Computed values

formula & space group & functional & remark & volume [Å³ per atom] \\
\hline
trigonal Mn2SrTe3 & P-3m1 & DFT (r2SCAN) & not the ground state & 29 \\